BaGeO3 in P212121, No. 19 by r²SCAN -> percent change of axes for 1 percent of volume (a) 0.28, percent change of axes for 1 percent of volume (b) 0.27, percent change of axes for 1 percent of volume (c) 0.45
Cs2ZnTe2 (cesium zinc telluride) in Ibam, No. 72 by r2SCAN+rVV10 -> mean Bader charge (Cs) 0.76 e, mean Bader charge (Zn) 0.56 e, mean Bader charge (Te) -1.04 e
intermetallic YAu2In in P63/mmc, No. 194 by r²SCAN -> resistivity times mean free path along worst axis 18.4 ×10⁻¹⁶ Ω m²
HfZrO4 (hafnium zirconium oxide) in I41/a, No. 88, n-type carriers by HSE06+SOC -> Seebeck coefficient at 900 K (doping 1e+18 per cm³) -720 μV/K, Seebeck coefficient at 900 K (doping 1e+19 per cm³) -522 μV/K, Seebeck coefficient at 900 K (doping 1e+20 per cm³) -332 μV/K, Seebeck coefficient at 900 K (doping 1e+21 per cm³) -178 μV/K
Cd3Zn3S2Te4 in P3m1 by Stillinger-Weber (force field) -> shear modulus (Hill average) 23.99 GPa, Young's modulus (Hill average) 62.83 GPa, elastic constant C11 85.11 GPa, elastic constant C12 39.93 GPa, elastic constant C13 36.90 GPa, elastic constant C33 96.85 GPa
intermetallic Ba3Mg3Al8 in Immm, No. 71 by r²SCAN -> volume 25.4 Å³/atom
Cu2GaTe3 (copper gallium telluride) in Cc, No. 9 by r2SCAN+rVV10 -> plasma frequency 3.02 eV, rms Fermi velocity 4.80 ×10⁵ m/s, resistivity times mean free path 27.9 ×10⁻¹⁶ Ω m², lowest plasma frequency 2.69 eV, highest plasma frequency 3.40 eV, resistivity times mean free path along best axis 22.1 ×10⁻¹⁶ Ω m²
Ba2TiO4 (barium titanium oxide) in P21/c, No. 14, nitrogen replacing oxygen, 4e (0.28, 0.01, 0.57) by r2SCAN with HSE06 band edges (remark: further charges may be stable) -> zero phonon line (electron capture at charge 0) 3.20 eV, relaxation energy (electron capture at charge 0) 1.02 eV, mean phonon energy (electron capture at charge 0) 59 meV, lower bound on the Huang Rhys factor (electron capture at charge 0) 17.4, classical barrier to nonradiative capture (electron capture at charge 0) 1.16 eV, emission peak if radiative (electron capture at charge 0) 2.18 eV
FePS in P21/c, No. 14 by HSE -> theoretical band gap 1.19 eV; vs experiment: band gap 0.25 eV (arsenopyrite type, ceramic, thermal gap, from resistivity above 500 K, resistivity vs temperature)
alpha-quartz SiO2 in P3221, No. 154, defect pair of fluorine replacing oxygen and boron replacing silicon by PBE0 (remark: B_Si–F_O(-2) has rearranged away from the named sites) -> binding energy (positive if they attract) (B_Si(-1) + F_O(-1) → B_Si–F_O(-2)) -0.91 eV
intermetallic GdAu2 in I4/mmm, No. 139 by r²SCAN -> electrons per atom (filled shells, Gd 5d) 2.3, band centre from the Fermi level (filled shells, Gd 5d) -3.10 eV, electrons per atom (filled shells, Gd 4f) 7.0, band centre from the Fermi level (filled shells, Gd 4f) -5.60 eV, electrons per atom (filled shells, Au 5d) 9.6, band centre from the Fermi level (filled shells, Au 5d) -4.82 eV
intermetallic Sc2AgMg in Cmcm, No. 63 by HSE -> density of states within about 0.2 eV of the Fermi level 0.548 states/eV per atom
Zn5S3Se2 in R-3m, No. 166 by GGA-PBEsol -> density 5.752 g/cm³, mean distance to the nearest neighbour 2.537 Å, lattice constant a 3.606 Å, lattice constant c 44.68 Å, mean distance from the Zn site to its 6 nearest neighbours 2.561 Å
Ag4ZnGa2 in Immm by r²SCAN -> colour CIELAB (L*) 88, colour CIELAB (a*) 3, colour CIELAB (b*) 0.00, colour CIELAB (C*) 3
Ba3AlSb3 in Cmce, holes by HSE06+SOC -> highest power factor over relaxation time (with a coefficient of at least 100 microvolt per K, 300 K) 7.8 ×10¹⁰ W/(m K² s)
BaIr8P4 (barium iridium phosphide) in I4/m, No. 87, (1 1 0)-oriented surface, 22.0 Å thick by GGA-PBEsol -> work function 5.25 eV
intermetallic La8Pt5Au in I-4, No. 82 by r²SCAN -> resistivity times mean free path along worst axis 37.6 ×10⁻¹⁶ Ω m²
In2Se5 (indium selenide) in C2/c, No. 15 by r2SCAN+rVV10 -> volume 28.4 Å³/atom
RbYS2 (rubidium yttrium sulfide) in R-3m, No. 166, yttrium on the rubidium site by r2SCAN+rVV10 with HSE06 band edges (remark: further charges may be stable) -> unpaired electrons (charge +2) 0.00, unpaired electrons (charge +1) 1
SrPtAs2O5 in P21/c by r²SCAN -> volume 16.7 Å³/atom
intermetallic BaAgBi2 in P4/nmm, No. 129 by r2SCAN+rVV10 -> field gradient Vzz (Ag) 1.38 ×10²¹ V/m², field gradient's asymmetry (Ag) 0.00
Cs2GeSe3 in C2/m, No. 12 by r2SCAN+rVV10 -> hole mass (along b) 1.4 m_e, hole mass (at 16° from the normal to the ab plane) 2.3 m_e, hole mass (at 16° from a) 3.6 m_e
Cs6BaF8 (cesium barium fluoride) in Fm-3m, No. 225 by r2SCAN shifted to the HSE06 gap -> onset of direct absorption at 10 per μm 8.73 eV, direct absorption at 589 nm 0.00 per μm, efficiency of an ideal solar cell 0.5 μm thick by direct absorption 0.0 %
Ca2ZnSbN in P4/mmm by HSE06+SOC -> undoped Seebeck coefficient (300 K) 15 μV/K, undoped Seebeck coefficient (600 K) 25 μV/K, undoped Seebeck coefficient (900 K) 24 μV/K